Simulation summary

Bi in place of Si at the interface of C49-TiSi2(021) on Si(110), 1.19×10¹⁴ per cm² by r2SCAN (remark: the contact is strongly strained; the reference site may not be converged; an idealized interface; this method failed its lab check) → energy of segregation from the silicon interior to the interface -1.60 eV, energy change on moving the dopant from bulk C49-TiSi2 to the interface -2.23 eV, impurity energy difference between bulk C49-TiSi2 and bulk Si, E(C49-TiSi2) − E(Si) 0.63 eV